GaAsO₄ (I4₁md, tetragonal) by r2SCAN => unit cell volume 229.0 Å³, number of atoms in the cell 24
SnSSe (Cm, monoclinic) by PET-OMAD-S+D3(BJ) (machine-learned potential) => unit-cell volume (18 atoms) 401.6 Å³
GeSi7 (Pm) by GFN1-xTB (tight binding) => cell volume 178.4 Å³, number of formula units Z 1
HfPd₅Al₂ (I4/mmm, tetragonal) by r2SCAN => volume of the conventional unit cell 239.2 Å³, number of atoms in the cell 16
NbOsP (F4̄3m, cubic) by PBEsol => cell volume V (12 atoms) 199.5 Å³
Pd₇TlGe₂ (C2/m, monoclinic) by r2SCAN => cell volume V (20 atoms) 314.0 Å³, volume per atom 15.70 Å³
CaGeN (P-3m1) by r2SCAN => unit cell volume (Z = 2) 109.6 Å³, volume per atom 18.26 Å³
β-FeSO₄ by PBE => volume of the unit cell (24 atoms) 296.2 Å³